We ran r2SCAN with spin-orbit coupling on ordered ZnTe₀.₇₅Se₀.₂₅ in P4̄3m and found that its split-off energy Δ0 at the VBM in r²SCAN is 0.768 eV, its VB-edge spin splitting Δv from r2SCAN is 0.000 meV, its CB-edge spin splitting Δc from r2SCAN is 0.000 meV, its coefficient of the k-linear term in the conduction-band-edge spin splitting calculated with r2SCAN is 0.00 eV Å and its Rashba contribution to the spin texture at the conduction band edge (r2SCAN) is 0.00 %.